DFT results

Compound & Space group & System & Method & Third-order anharmonic force in classically sampled thermal configurations as a percent of the harmonic force & Percentage of the inverse lifetime of heat-carrying phonons due to four-phonon collisions & 100 × κ_C/(κ_P + κ_C) \\
\hline
ZnCo2S4 & Fd-3m & 600 K & r²SCAN & 19 & 9 & 3 \\